| formula | space group | functional | result |
|---|---|---|---|
| PrLuSe3 | Cmcm | r2SCAN+rVV10 and r2SCAN | electron Frohlich coupling 1.27; electron polaron binding 32 meV; electron polaron mass 0.71 m_e; hole Frohlich coupling 1.29; hole polaron binding 33 meV; hole polaron mass 0.69 m_e |
| orthorhombic perovskite NdGaO<sub>3</sub> | - | DFT (r2SCAN) | electron Frohlich coupling 1.71; electron polaron binding 122 meV; electron polaron mass 0.66 m_e; hole Frohlich coupling 4.57; hole polaron binding 343 meV; mean longitudinal polar phonon 70 meV |